First-principles data

At the DFT-r2SCAN level, cubic perovskite BaRuO3 (Pm-3m) shows a real part of the relative permittivity at 633 nm of 2.7 and an imaginary dielectric function ε$_2$(633 nm) of 1.4.
Experimentally, Co3N (hexagonal close-packed) has a density of 7.92 g/cm³. According to DFT-r2SCAN, hexagonal Co$_3$N has a crystal density of 8.19 g/cm^3, an E$_{hull}$ (compound itself excluded from the hull) of 174 meV atom⁻¹, an atomization energy per atom of 4.57 eV atom⁻¹ and a density of states at the Fermi energy of 0.43 per eV per atom.